Calculated properties

| crystal | space group | system | functional | remark | result |
|---|---|---|---|---|---|
| In2Al5P3As4 | R3m, No. 160 | - | SevenNet-0 (machine-learned potential) | without LO-TO splitting | highest zone-center phonon frequency 402 cm⁻¹ |
| 3R-MoSe2 | R3m, No. 160 | - | CHGNet 0.3.0+D3(BJ) (machine-learned potential) | - | volume 19.8 Å³ per atom |
| YbPdF6 | R-3, No. 148 | - | DFT (r2SCAN) | - | site moments (Yb) 0.89 μB; site moments (Pd) -0.60 μB |
| cubic Ti2C | - | Al at infinite dilution | DFT (r2SCAN) | it replaces Ti; with a chemical potential of 0.0 eV for the replaced atom | heat of solution from its element 1.24 eV |
| MgGaON | Pca21 | at 600 K | DFT (r2SCAN) | - | frequency below which heat is carried (50%) 95 cm-1; frequency below which heat is carried (90%) 238 cm-1 |
| RbTlCoO3 | P-1, No. 2 | - | hybrid DFT (HSE06) | - | theoretical band gap 1.43 eV |
| alpha-Al2O3 | R-3c, No. 167 | O-site N neighboring Al-site Y | DFT (r2SCAN) | - | metastable transition level above valence band (+2/+1) 0.32 eV |
| NiIrO4 | Cmmm, No. 65 | - | DFT (r2SCAN) | - | mean spins with what they induce (Ni) 1.67 μB; mean spins with what they induce (Ir) 0.53 μB |
| CaReO4I | C2/m | - | r2SCAN+rVV10 shifted to the HSE06 gap | - | refractive index at 589 nm (at 54° from a) 1.94; refractive index at 589 nm (at 27° from c) 1.95; refractive index at 589 nm (along b) 1.96 |
| Sc2Pt3CuSi4 | P-4m2 | - | TM | - | density of states within about 0.4 eV of the Fermi level 0.452 states/eV per atom |
| Cs2CrCl4 | Cmce, No. 64 | - | r2SCAN+U+rVV10 | - | hole mass (along b) 1.3 m_e; hole mass (along c) 1.4 m_e |
| BiO2 | C2/c, No. 15 | valence-band holes | r2SCAN with spin–orbit coupling | - | highest power factor over relaxation time (300 K) 21 ×10¹⁰ W/(m K² s); highest power factor over relaxation time (600 K) 28 ×10¹⁰ W/(m K² s); highest power factor over relaxation time (900 K) 29 ×10¹⁰ W/(m K² s) |